Calculated properties

Calculations on CeRuPO (space group No. 129) with DFT (PBEsol) yield a unit cell volume of 124.0 Å³ and a number of formula units Z of 2.
Calculations on Rb₂Ag₂HfSe₄ (space group No. 21) with PET-MAD-S 1.6 (machine-learned potential) yield a unit cell volume (18 atoms) of 543.7 Å³.
Calculations on NaFeI₂F₂ (space group No. 98) with r2SCAN+U yield a volume of the unit cell of 589.9 Å³, a number of formula units Z of 4 and a volume per atom of 24.58 Å³.
With DFT (PBEsol), we obtain for hexagonal Ni₃Sn a cell volume V of 99.36 Å³, a number of atoms in the cell of 8 and a volume per atom of 12.42 Å³.
With hybrid DFT (HSE06), we obtain for Mg5STe4 (space group R3m) a unit cell volume (hexagonal axes) of 940.5 Å³ and a number of atoms in the cell of 30.
With PBE+D4, we obtain for GaBAs₂ (space group No. 160) a unit cell volume (hexagonal axes) of 218.0 Å³, a number of atoms in the cell of 12 and a volume per atom of 18.16 Å³.
With DFT (r2SCAN), we obtain for Rb2IrN2 (space group P-3m1) a volume of the unit cell (5 atoms) of 124.9 Å³.
Calculations on AcRu4Sb12 (space group Im-3) with DFT (r2SCAN) yield a unit cell volume of 819.7 Å³ and a number of atoms in the cell of 34.
With rev-vdW-DF2, we obtain for MnBi₂P₂I₂ (space group No. 166) a unit cell volume (hexagonal axes, 21 atoms) of 581.0 Å³ and a volume per atom of 27.67 Å³.
Calculations on Bi₂ZnO₅ (space group No. 61) with DFT (r2SCAN) yield a volume of the unit cell of 892.2 Å³, a number of atoms in the cell of 64 and a volume per atom of 13.94 Å³.
Calculations on SrZn₂AsP (space group No. 62) with DFT (r2SCAN) yield a volume of the unit cell (Z = 4) of 420.6 Å³.
With DFT (r2SCAN), we obtain for Mn22NiC6 (space group Fm-3m) a unit cell volume (116 atoms) of 1223 Å³.
Calculations on BaLaRu₂Ge₂ (space group No. 99) with r2SCAN+SOC yield a unit cell volume of 149.1 Å³ and a number of formula units Z of 1.
With DFT (r2SCAN), we obtain for CsCuZnS₂ (space group No. 67) a volume of the conventional unit cell (Z = 4) of 496.4 Å³.
Calculations on SbSeI (space group No. 31) with r2SCAN+rVV10 yield a unit cell volume of 204.9 Å³ and a number of formula units Z of 2.
Calculations on TaNbSe (space group No. 74) with r2SCAN+D3(BJ) yield a volume of the unit cell (24 atoms) of 448.7 Å³.